Q: What does PBEsol give for Ag4 Al3 in R-3m, no. 166?
A: The volume of the unit cell (hexagonal axes, 21 atoms) is 343.9 Å³ and the volume per atom is 16.38 Å³.

Task: estimate the HSE06 result for Cu1 Mn1 Ni6 in P4/mmm, no. 123.
Answer: volume of the unit cell (8 atoms) 91.90 Å³

Task: estimate the r2SCAN result for Ba2 K1 Nb2 O9 Ru1 in P-3m1, no. 164.
Answer: unit cell volume (15 atoms) 196.8 Å³ and volume per atom 13.12 Å³

Task: estimate the PBEsol result for Cd1 Mg4 S6 Zn1 in C2/m, no. 12.
Answer: cell volume V 421.3 Å³, number of formula units Z 2 and volume per atom 17.55 Å³

Task: estimate the r2SCAN result for Ca1 O6 Ru1 Sc1 Sr1 in P21, no. 4.
Answer: unit-cell volume 245.2 Å³ and number of atoms in the cell 20

Q: What does PET-OMAD-S (machine-learned potential) give for P1 Pt1 Y1 in F-43m, no. 216?
A: The volume of the conventional unit cell is 241.6 Å³ and the number of atoms in the cell is 12.

Q: What does r2SCAN+D4 give for Br1 F8 N1 in P21/m, no. 11?
A: The unit cell volume (Z = 2) is 302.0 Å³.

Q: What does r2SCAN give for Li2 Na1 S1 Se8 in Imm2, no. 44?
A: The cell volume V is 582.2 Å³ and the number of atoms in the cell is 24.

Q: What does r2SCAN+SOC give for Lu1 Pd1 in Cmcm, no. 63?
A: The conventional cell volume (Z = 4) is 166.3 Å³.

Q: What does r2SCAN give for Pd2ZnAs in Cmcm?
A: The volume of the unit cell is 250.2 Å³ and the number of atoms in the cell is 16.

Task: estimate the r2SCAN result for Ru6 Ta1 Ti5 in Immm, no. 71.
Answer: unit-cell volume 351.3 Å³ and number of atoms in the cell 24

Task: estimate the PBEsol result for Mo1 Nb2 Ru9 in P-3m1, no. 164.
Answer: volume of the conventional unit cell 169.5 Å³, number of atoms in the cell 12 and volume per atom 14.13 Å³

Task: estimate the PBE result for orthorhombic SrH2.
Answer: volume of the unit cell (Z = 4) 179.3 Å³

Q: What does r2SCAN give for K3 N3 W1 in C2/m, no. 12?
A: The volume of the conventional unit cell (28 atoms) is 568.7 Å³.

Task: estimate the MACE-MPA-0 (machine-learned potential) result for Al1 B4 N5 in R3m, no. 160.
Answer: cell volume V (hexagonal axes) 205.5 Å³, number of formula units Z 3 and volume per atom 6.849 Å³

Task: estimate the r2SCAN result for Os1 Zn5 in P63/mmc, no. 194.
Answer: volume of the unit cell 168.1 Å³ and number of formula units Z 2

Task: estimate the r2SCAN+U result for Ba1 Mn2 O9 P2 in C2, no. 5.
Answer: volume of the conventional unit cell (Z = 2) 373.2 Å³ and volume per atom 13.33 Å³

Q: What does PBEsol give for CaCu2SiS4 in I-42m?
A: The unit-cell volume (16 atoms) is 306.3 Å³.

Task: estimate the PBEsol result for Ca4 Si1 Zn3 in Pmm2, no. 25.
Answer: volume of the conventional unit cell 199.4 Å³ and number of formula units Z 1

Q: What does PBEsol give for Pd6Te5Se in R32?
A: The cell volume (hexagonal axes, Z = 3) is 738.2 Å³ and the volume per atom is 20.51 Å³.

Task: estimate the r2SCAN result for As1 Cs4 P3 Zn4 in Imm2, no. 44.
Answer: conventional cell volume 694.0 Å³ and number of formula units Z 2

Q: What does rev-vdW-DF2 give for C2 Ti1 Zr1 in Pmmn, no. 59?
A: The cell volume is 92.15 Å³ and the number of formula units Z is 2.

Task: estimate the PBE+U result for Al4 Eu1 Ga2 Pt6 in Immm, no. 71.
Answer: conventional cell volume (Z = 2) 439.7 Å³

Task: estimate the PET-OMat-S (machine-learned potential) result for Nb3Sb in Pm-3n.
Answer: volume of the conventional unit cell 150.5 Å³ and number of formula units Z 2

Q: What does r2SCAN give for In2 Mo1 O8 Te1 in Cmmm, no. 65?
A: The unit cell volume is 295.0 Å³ and the number of atoms in the cell is 24.

Task: estimate the TPSS result for Ti3RuOs2 in P-3m1.
Answer: volume of the unit cell (Z = 1) 87.19 Å³

Task: estimate the r2SCAN result for Hf3TaSb4 in R3.
Answer: cell volume (hexagonal axes) 514.6 Å³ and number of atoms in the cell 24

Q: What does r2SCAN+SOC give for Ge1 Ni1 in P213, no. 198?
A: The volume of the conventional unit cell (8 atoms) is 102.0 Å³.

Q: What does r2SCAN+rVV10 give for K1 P3 Si3 in Pbam, no. 55?
A: The volume of the conventional unit cell (Z = 4) is 647.9 Å³.

Q: What does PBEsol give for C2 W1 Zr2 in P4/mbm, no. 127?
A: The conventional cell volume (10 atoms) is 126.8 Å³.

Task: estimate the PBEsol result for Ba1 Lu2 O4 in Cmcm, no. 63.
Answer: conventional cell volume (28 atoms) 412.0 Å³

Q: What does r2SCAN give for ordered Ta0.125Nb0.875 in I4/mmm, no. 139?
A: The unit cell volume (16 atoms) is 288.6 Å³.